Calculations on monoclinic In5Pt3Mg in C2/c with DFT-r2SCAN yield an average Mg Bader charge of 1.59 e, an average Pt Bader charge of -1.56 e and an average In Bader charge of 0.62 e.
Calculations on monoclinic BiAu5Pd4 in C2/m with DFT-r2SCAN yield an average Pd Bader charge of -0.04 e, an average Au Bader charge of -0.12 e and an average Bi Bader charge of 0.77 e.
With DFT-r2SCAN, we obtain for monoclinic Ac2LiSbO6 in C2/m an average Li Bader charge of 0.91 e, an average Ac Bader charge of 2.29 e, an average Sb Bader charge of 2.99 e and an average O Bader charge of -1.41 e.
Calculations on orthorhombic RhCo5 in Cmmm with DFT-r2SCAN yield an average Co Bader charge of 0.11 e and an average Rh Bader charge of -0.57 e.
With DFT-r2SCAN, we obtain for rhombohedral Mg2NF in R-3m an average Mg Bader charge of 1.72 e, an average N Bader charge of -2.44 e and an average F Bader charge of -0.99 e.
Calculations on hexagonal AlMnY3S7 in P63 with DFT-r2SCAN yield an average Y Bader charge of 2.06 e, an average Mn Bader charge of 1.20 e, an average Al Bader charge of 2.36 e and an average S Bader charge of -1.39 e.
Calculations on tetragonal VBaNa2Se4 in I-42m with r2SCAN+rVV10 yield an average Na Bader charge of 0.84 e, an average Ba Bader charge of 1.48 e, an average V Bader charge of 1.45 e and an average Se Bader charge of -1.15 e.
With DFT-r2SCAN, we obtain for monoclinic InAu3Ca3 in C2/m an average Ca Bader charge of 1.41 e, an average Au Bader charge of -1.42 e and an average In Bader charge of 0.03 e.